Simulation summary

IrYNaO4 (space group Pnma, no. 62)
functional: r²SCAN
unit-cell volume (28 atoms): 333.2 Å³

ordered Sr0.5Ca0.5Br0.5Cl1.5 (space group R3m, no. 160)
functional: MACE-MPA-0 (machine-learned potential)
volume of the conventional unit cell (hexagonal axes): 518.0 Å³
number of atoms in the cell: 18

La3B2C2As2 (space group C2/m)
functional: AM05
volume of the unit cell: 365.5 Å³
number of atoms in the cell: 18

Mn2PbSeTe2 (space group P3m1, no. 156)
functional: SevenNet-0 (machine-learned potential)
remark: not the ground state
cell volume: 201.4 Å³
number of atoms in the cell: 6

C3S2 (space group Cmce, no. 64)
functional: rev-vdW-DF2
unit cell volume (Z = 4): 416.6 Å³

rutile CoF2
functional: vdW-DF-cx
volume of the unit cell: 69.24 Å³
number of atoms in the cell: 6

HgNaRbF6 (space group P312, no. 149)
functional: PET-MAD-S 1.6 (machine-learned potential)
volume of the unit cell: 175.1 Å³
number of atoms in the cell: 9

PrWN3 (space group Pna21)
functional: r²SCANh
conventional cell volume: 255.0 Å³
number of formula units Z: 4
volume per atom: 12.75 Å³

hexagonal-diamond Ge
functional: GGA-PBEsol
unit-cell volume (4 atoms): 91.82 Å³

PbSrS2 (space group R-3m, no. 166)
functional: PET-OMat-S (machine-learned potential)
unit cell volume (hexagonal axes): 331.7 Å³
number of formula units Z: 3
volume per atom: 27.64 Å³

LuMoO4(IO3) (space group P-1)
functional: r²SCAN+D4
volume of the conventional unit cell (Z = 2): 335.6 Å³

Sb2Te3 (space group R-3m)
functional: CHGNet 0.3.0+D3(BJ) (machine-learned potential)
unit-cell volume (hexagonal axes, Z = 3): 474.2 Å³
volume per atom: 31.62 Å³

Al3Ga3PSb5 (space group P3m1, no. 156)
functional: LDA
unit cell volume (Z = 1): 321.5 Å³

trigonal BaSi2 (space group P-3m1)
functional: r²SCAN
unit cell volume (Z = 1): 76.62 Å³
volume per atom: 25.54 Å³

MgH2MoO5 (space group P-1, no. 2)
functional: GGA-PBEsol
unit-cell volume (Z = 2): 211.6 Å³

YRaLiO3 (space group Cmcm, no. 63)
functional: r²SCAN
unit cell volume: 365.8 Å³
number of atoms in the cell: 24

YNbSe4 (space group C2/c)
functional: MACE-MPA-0 (machine-learned potential)
unit cell volume (Z = 4): 605.2 Å³

Mg2BeS3 (space group Cc)
functional: PET-OMat-S+D3(BJ) (machine-learned potential)
unit-cell volume: 458.6 Å³
number of atoms in the cell: 24

Rb2MnTe2 (space group Ibam)
functional: PET-OMat-S (machine-learned potential)
volume of the conventional unit cell (20 atoms): 820.0 Å³

BaTeS2 (space group P4mm)
functional: mBEEF
unit cell volume: 116.5 Å³
number of atoms in the cell: 4

VW2Si6 (space group Fmmm, no. 69)
functional: SevenNet-0 (machine-learned potential)
unit-cell volume (Z = 4): 483.0 Å³

CdSrB2O5 (space group C2/c, no. 15)
functional: r²SCAN
volume of the unit cell: 854.6 Å³
number of formula units Z: 8

AlRe3Lu2 (space group P63/mmc, no. 194)
functional: r²SCAN
volume of the unit cell (12 atoms): 214.9 Å³
volume per atom: 17.91 Å³

α-Mg2SiO4
functional: r²SCAN
unit cell volume (Z = 4): 289.5 Å³